First-principles data

r2SCAN+D3(BJ) run on γ-H4NBr finished: highest zone-centre vibration of the computed cell = 3268 cm⁻¹
r2SCAN with HSE06 band edges run on chalcopyrite ZnGeP2 (I-42d), P vacancy (remark: further charges may be stable) finished: zero phonon line (electron capture at charge 0) = 0.99 eV, relaxation energy (electron capture at charge 0) = 0.25 eV, mean phonon energy (electron capture at charge 0) = 27 meV, lower bound on the Huang Rhys factor (electron capture at charge 0) = 9.4, classical barrier to nonradiative capture (electron capture at charge 0) = 0.55 eV, emission peak if radiative (electron capture at charge 0) = 0.74 eV
r2SCAN+rVV10 shifted to the HSE06 gap run on NbOBr2 (C2, monoclinic) finished: calculated onset above band gap = 0.33 eV, onset of direct absorption at 10 per μm = 3.28 eV, direct absorption at 589 nm = 0.98 per μm, efficiency of an ideal solar cell 0.5 μm thick by direct absorption = 12.2 %
PET-OMat-S (machine-learned potential) run on La2PtAg (P4/mmm) finished: elastic constant C44 = 5.77 GPa, Poisson's ratio (Hill average) = 0.419, longitudinal speed of sound in a polycrystal = 2.820 km/s, transverse speed of sound in a polycrystal = 1.053 km/s, elastic Debye temperature = 119.5 K
HSE06+SOC run on InSb3S6 (P21/m), holes finished: Seebeck coefficient at 900 K (doping 1e+18 per cm³) = 728 μV/K, Seebeck coefficient at 900 K (doping 1e+19 per cm³) = 530 μV/K, Seebeck coefficient at 900 K (doping 1e+20 per cm³) = 332 μV/K, Seebeck coefficient at 900 K (doping 1e+21 per cm³) = 142 μV/K
r2SCAN+SOC run on TiCo2Sn2 (Pmmn) finished: orbital moments (spins along a, Ti) = -0.006 μB, orbital moments (spins along b, Ti) = -0.003 μB
r2SCAN meta-GGA run on BaAu2Ge2 (I4/mmm) finished: resistivity times mean free path along worst axis = 15.8 ×10⁻¹⁶ Ω m²
r2SCAN with HSE06 band edges run on Be3SrO4 (P-62c, hexagonal), N dopant on an O site (NO), Wyckoff position 6g (0.33, 0, 0), chemical potential limit giving the lowest defect formation energy finished: formation energy with Fermi level at valence band top (charge +2) = -0.05 eV, formation energy with Fermi level at valence band top (charge +1) = 0.99 eV, formation energy with Fermi level at valence band top (charge 0) = 2.06 eV, formation energy with Fermi level at valence band top (charge -1) = 4.79 eV
r2SCAN meta-GGA run on NiCuZn2 (P4/mmm) (remark: metallic, and in good metals electrons carry most of the heat) finished: electronic thermal conductivity by Wiedemann Franz at 300 K = 140 W/(m K), bulk over shear modulus = 3.33, longitudinal sound speed = 4.89 km/s, transverse sound speed = 2.26 km/s, mean sound speed = 2.55 km/s, Debye temperature = 331 K, minimum lattice thermal conductivity = 1.0 W/(m K)
r2SCAN+rVV10 run on hafnium dihydride (101)/zirconium dihydride (101) stack finished: work of separation = 3.24 J/m², shortest distance across = 2.03 Å, contact potential = -0.118 eV
r2SCAN meta-GGA run on LaAuAs (P3m1) finished: colour CIELAB (L*) = 73, colour CIELAB (a*) = 0.00, colour CIELAB (b*) = 6, colour CIELAB (C*) = 6
r2SCAN meta-GGA run on SnScLa (I4/mmm, tetragonal) (remark: metallic, and in good metals electrons carry most of the heat) finished: bulk over shear modulus = 1.61, longitudinal sound speed = 4.37 km/s, transverse sound speed = 2.55 km/s, mean sound speed = 2.83 km/s, Debye temperature = 272 K, minimum lattice thermal conductivity = 0.55 W/(m K)
r2SCAN+rVV10 run on InMgLaTe3 (Cmcm, orthorhombic) (remark: elastically unstable) finished: density = 5.26 g/cm³
HSE06 hybrid DFT run on wurtzite BeTe (P63mc, hexagonal), N dopant on a Te site (NTe) finished: transition level above valence band (0/-1) = 0.12 eV, transition level below conduction band (0/-1) = 2.80 eV
r2SCAN+rVV10 run on ordered YSb0.75As0.25 (Cmmm, orthorhombic) finished: nearest neighbours (Y–As) = 2.97 Å, nearest neighbours (Y–Sb) = 3.05 Å
r2SCAN meta-GGA run on RhMn3Sc2 (P63/mmc, hexagonal) finished: energy of formation = -0.39 eV/atom